Simulation summary

- Au₂Cu₆Rh (space group P6/mmm): r2SCAN average volume per atom 13 Å³ per atom
- Sr₅As₃O₁₂F (space group P6₃/m): r2SCAN conduction-band Fröhlich electron–phonon coupling constant 3.13, polaron binding energy for electrons 141 meV, conduction-band polaron mass 0.90 m0, mean longitudinal optical phonon energy 43 meV
- Cu₆CeO₈I (space group Fm3̄m): r2SCAN magnitude of m_s(Cu) with SOC 0.48 μ_B, total spin mag. moment incl. SO coupling 1.00 μB per formula unit
- AlMnF₅ (space group Cmcm), neutral missing Al atom (v_Al), under aluminum-rich conditions: r2SCAN+U formation energy 11.9 eV
- Sc₅CuS₈ (space group F4̄3m): HSE06 calculated bandgap energy 2.1 eV
- NaNiAsO4 (space group R-3): r2SCAN+U net magnetic moment μ 0.0 μB/atom
- CrMo₅W₄ (space group P4/mmm): r2SCAN (remark: metallic, and in good metals electrons carry most of the heat) K/G 2.16, compressional wave velocity 5.85 km/s, transverse speed of sound 3.13 km/s, v_m 3.50 km/s, θ_D 419 K, minimal lattice thermal conductivity (k_min) 1.1 W m⁻¹ K⁻¹
- Rb4BeH6 (space group Cm): r2SCAN shifted to the HSE06 gap photon energy hν at the 1 per micron onset of direct absorption 4.33 eV, calculated onset energy in excess of the band gap E_g 0.13 eV, photon energy hν at the 10 per micron onset of direct absorption 4.41 eV, optical absorption coefficient for vertical transitions at a wavelength of 589 nm 0.00 per μm, ideal PCE at 0.5 μm absorber thickness (direct transitions only) 0.0 %
- fcc Co (100)/SrTiO₃ (100) junction: r2SCAN+rVV10 shortest nearest-neighbor distance across the interface 1.99 angstrom, interfacial dipole energy 0.24 eV
- MnZnY₂O₆ (space group P2₁/c), evaluated at temperature T = 300 K: r2SCAN+U size of cubic forces relative to harmonic forces in per cent for classical thermal motion 14, percentage share of four-phonon interactions in the scattering of heat-conducting phonons 7, coherences' conductivity κ_C as a percentage of total lattice thermal conductivity 10
- beta-ThNa₂F₆, positive charge carriers (holes): r2SCAN+SOC (remark: The holes are so heavy that they may hop rather than move in bands, which the calculation assumes) peak thermoelectric power factor per relaxation time at room temperature 16 ×10¹⁰ W/(m K² s), peak thermoelectric power factor per relaxation time at 600 K 20 ×10¹⁰ W/(m K² s), peak thermoelectric power factor per relaxation time at 900 K 19 ×10¹⁰ W/(m K² s)
- Sb2O3 (space group P21/c), -1.2% biaxial strain in the (010) plane: HSE06+D3(BJ) lowest optical phonon frequency at Γ (imaginary shown as negative) 21.97 cm^-1